Computed values

| Formula | Space group | System | Functional | Result |
|---|---|---|---|---|
| UNi2As2 | P4/nmm | - | r²SCAN | maximum spin moment within an atomic sphere 2.43 Bohr magnetons |
| Ti2VSi3 | Amm2 | at 12 GPa | r²SCAN | cell parameter a 3.505 angstrom; unit-cell parameter b 3.667 angstrom; unit-cell edge length c 12.09 angstrom; mass density 4.935 g cm⁻³; mean nearest-neighbour distance 2.539 angstrom; shortest Ti–neighbor distance in the first coordination shell 2.536 angstrom |